Compound & Symmetry & System & Theory & Result \\
\hline
InAlO3 & P63/mmc & at 3 GPa & HSE06 hybrid DFT & computed energy gap 4.22 eV \\
Hf2AlN & R-3m, #166 & - & r2SCAN meta-GGA & ρ 10.53 g/cm3; ΔE vs. competing phases 104 meV per atom; cohesive energy 6.38 eV per atom; density of states at the Fermi level 0.33 per eV per atom \\
Cu2ZnSiSe2S2 & C2, #5 & Al_{Si} center, optimal growth conditions for forming the defect & r2SCAN with HSE06 band edges & defect formation energy at mid-gap 0.16 eV \\
CsCl-type EuTe & - & - & r2SCAN+rVV10 & closest Eu–Te contact distance 3.44 angstrom \\
K4AgCl5 & I4, #79 & - & sX-LDA & computed lowest direct band-gap energy E_dir 4.630 eV \\
Rh(001)/Zr-terminated SrZrO3(101) (orthorhombic perovskite type) interface & - & - & r2SCAN+rVV10 with HSE06 band edges & n-SBH 2.46 eV \\
ZrS0.333Se2.667 & P21/m, #11 & randomly mixed alloy & HSE06 hybrid DFT & band gap to the lowest conduction band at (0.5, 0, −0.5) on the Brillouin zone boundary 1.23 eV; band gap to the lowest conduction band at (0, 0, 0.5) on the Brillouin zone boundary 1.35 eV \\
MnPtAl & P63/mmc, #194 & - & vdW-DF-cx & magnetic moment 1.12 Bohr magnetons per atom \\